First-principles data

According to GFN1-xTB (tight binding), hexagonal WMoS4 (P-6m2, No. 187) (remark: doubtful: it relaxed to a cell whose proportions differ from the given one's by over 8%) has a unit cell volume of 103.8 Å³ and a number of formula units Z of 1. At the r2SCAN level, orthorhombic Tb3Ni2Ga9 (Immm, No. 71) shows a volume of the conventional unit cell (28 atoms) of 485.8 Å³. According to HSE06, orthorhombic mercuric selenide (Cmc21, No. 36) has a volume of the unit cell of 236.1 Å³ and a number of formula units Z of 4. According to SevenNet-0 (machine-learned potential), trigonal MgAl2ZrO6 (P-3m1, No. 164) has a unit-cell volume of 108.5 Å³ and a number of atoms in the cell of 10. At the PBE level, rhombohedral Gd2Zn17 (R-3m, No. 166) shows a unit cell volume (hexagonal axes, 57 atoms) of 927.5 Å³. According to r2SCAN, TiW4C5 (R-3m) has a volume of the unit cell (hexagonal axes, Z = 9) of 927.0 Å³. At the PBE+D3(BJ) level, Ga2Al4SbPAs4 (C222) shows a conventional cell volume of 562.0 Å³, a number of formula units Z of 2 and a volume per atom of 23.42 Å³. According to HISS, HfPd2 (Fmmm) has a unit cell volume of 202.2 Å³ and a number of atoms in the cell of 12. According to OFR2, hexagonal YPdP (P63/mmc, No. 194) has a conventional cell volume (Z = 2) of 110.8 Å³. At the rev-vdW-DF2 level, orthorhombic Pr2Ga (Pnma, No. 62) shows a conventional cell volume of 338.9 Å³ and a number of atoms in the cell of 12. At the PBEsol level, AgAlSnTe3S (P1) shows a unit-cell volume of 209.9 Å³ and a number of atoms in the cell of 7. According to LDA, rhombohedral In2LuAlS6 (R3, No. 146) has a unit cell volume (hexagonal axes, 30 atoms) of 614.5 Å³.